1. Lu2ZnS4 in P3m1, #156: r2SCAN+rVV10 magnetic moment 0.00 μB/formula unit
2. ZrGeSb in P4/nmm, #129: r2SCAN+rVV10 magnetic moment 0.00 μB/formula unit
3. Ca4Ir2O9 in C2/m, #12: DFT (r2SCAN) (remark: the magnetic order is undecided) magnetic moment 4.00 μB/formula unit
4. Ti4Ni3Zn in R-3m: DFT (r2SCAN) magnetic moment 0.00 μB/formula unit
5. La3SbS6 in Cmc21: r2SCAN+rVV10 magnetic moment 0.00 μB/formula unit
6. RaNiSi in Pnma, #62: DFT (r2SCAN) magnetic moment 0.00 μB/formula unit
7. copper dibromide (CuBr2) in P-3m1, #164: hybrid DFT (HSE06) (remark: another spin order may be lower) magnetic moment 1.00 μB/formula unit
8. LaAgO2 in R-3m, #166: DFT (r2SCAN) magnetic moment 0.00 μB/formula unit